Simulation summary

Compound  Symmetry  Functional  Spectral extent of optical hyperbolicity [eV]  ⟨ε_2^inter⟩ (800–2500 nm)
hexagonal Zr2Fe3Si  P63/mmc, no. 194  r2SCAN meta-GGA  0.00  42
monoclinic CuGa5  P21/m, no. 11  r2SCAN meta-GGA  0.00  71
orthorhombic SrCaMg6  Amm2, no. 38  r2SCAN meta-GGA  0.00  42
Y4CPS2  P2/m  r2SCAN meta-GGA  0.00  0.89
Mn2Te3  P63/mcm  r2SCAN meta-GGA  0.00  34
orthorhombic Y3RhIr2In2Ge  Amm2, no. 38  r2SCAN meta-GGA  0.00  37
RbCu4P2  R-3m  r2SCAN meta-GGA  1.07  3.6
rhombohedral La6CoPdPt2  R3, no. 146  r2SCAN meta-GGA  0.00  38
monoclinic CaZn11Si  C2/m, no. 12  r2SCAN meta-GGA  0.00  74
tetragonal KBaAg2Te4  I4mm, no. 107  r2SCAN+rVV10  1.70  2.8
trigonal Ca2IrZn6  P-3m1, no. 164  r2SCAN meta-GGA  0.00  49
tetragonal RhZn2  I41/amd, no. 141  r2SCAN meta-GGA  0.00  29